First-principles data

Within r²SCAN+rVV10, monoclinic Mg$_{2}$CuRb$_{3}$Br$_{9}$ in #12 is found to have a formation enthalpy of -1.54 eV atom⁻¹.
A (110)-oriented surface of tetragonal NiFe$_{2}$Mn in #99 (t$_{film}$ = 6.9 Å) was studied in r2SCAN meta-GGA, where its calculated band gap equals 0.00 eV.